Calculated properties

RbKCdSn (Amm2) was studied in r²SCAN shifted to the HSE06 gap, where its calculated absorption threshold measured from the band-gap energy equals 0.37 eV, its E_onset (direct absorption, α = 10/μm) equals 1.60 eV, its absorption coefficient at 589 nm from direct transitions equals 47 per μm and its ideal PCE at 0.5 μm absorber thickness (direct transitions only) equals 6.8 %.
Within r²SCAN+rVV10 shifted to the HSE06 gap, orthorhombic SmAsTe (No. 62) (remark: 4f levels left out) is found to have a calculated absorption threshold measured from the band-gap energy of 0.07 eV, an E_onset (direct absorption, α = 10/μm) of 1.32 eV, an absorption coefficient at 589 nm from direct transitions of 29 per μm and an ideal PCE at 0.5 μm absorber thickness (direct transitions only) of 13.1 %.